{"formula": "YZrPt", "sg": "P4/nmm", "xc": "AM05", "unit cell volume [Å³]": 141.5, "number of atoms in the cell": 6}
{"formula": "Zr7TiN4", "sg": "Imm2", "xc": "DFT-r2SCAN", "unit cell volume [Å³]": 376.1, "number of atoms in the cell": 24, "volume per atom [Å³]": 15.67}